Calculated properties

MnPd5 (C2/m); BLYP (remark: not the ground state); net magnetization: 0.82 Bohr magnetons per atom
Mn2S3 (R-3c), -1.5% biaxial strain parallel to (0001); optB86b-vdW; net magnetization: 0.00 Bohr magnetons per atom
Cu2ZnSnS4 (I-4); HSE06+D3; net magnetization: 0.00 Bohr magnetons per atom
Ba2MgAlN3 (C2/c); r2SCAN; net magnetization: 0.00 Bohr magnetons per atom
Co2B (I4/mcm), +0.5% uniaxial deformation along [110]; r2SCAN; net magnetization: 0.90 Bohr magnetons per atom; vs experiment: unstrained Co2B (I4/mcm): saturation moment per atom 0.507 μB (printed per 3d atom)
CuPO3F·2H2O (P21/c); r²SCAN+U+rVV10; net magnetization: 0.00 Bohr magnetons per atom
CeMg2Rh (Cmcm); r2SCAN (remark: the magnetic order is undecided); net magnetization: 0.02 Bohr magnetons per atom
Ni5Pd7 (C2/m); r2SCAN; net magnetization: 0.57 Bohr magnetons per atom
rock-salt PrN (Fm-3m); r2SCAN (remark: 4f moments left out); net magnetization: 0.00 Bohr magnetons per atom
CoRu8 (I4/mmm); r2SCAN (remark: the magnetic order is undecided); net magnetization: 0.25 Bohr magnetons per atom
Ca8Mg2NiPt (Imm2); r2SCAN; net magnetization: 0.00 Bohr magnetons per atom
Tb2Al (Pnma); r2SCAN (remark: 4f moments left out); net magnetization: 0.00 Bohr magnetons per atom